Computed values

crystal & symmetry & theory & L* (CIELAB colour) & CIELAB a* & CIELAB b* & chroma in the CIE L*a*b* colour space \\
\hline
tetragonal C2Co2La & I4/mmm, #139 & r2SCAN meta-GGA & 78 & 0.00 & 5 & 5 \\
tetragonal Al2BRu2Y & P4/mmm, #123 & r2SCAN meta-GGA & 68 & 4 & 3 & 5 \\
BaPdSb2 & Cmcm & r2SCAN+rVV10 & 72 & 5 & 6 & 8 \\
tetragonal AlHf5Sn2 & I4/mcm, #140 & r2SCAN meta-GGA & 73 & 3 & 1 & 3 \\